DFT results

| formula | space group | method | average volume per atom [Å3/atom] |
|---|---|---|---|
| BaAl2O(BO3)2 | R32, #155 | r²SCAN | 14.9 |
| rhodium tetrafluoride | Fdd2, #43 | r²SCAN | 12.6 |
| Hg4SeTe3 | P3m1 | HSE | 33.9 |
| Ga8As7Sb | R3 | GGA-PBEsol | 21.6 |